According to r2SCANh, In3AlSb2As2 [Pmm2] has an energy of mixing from In3AlAs4 and In3AlSb4 in the Pmm2 structure of 26.71 meV/atom.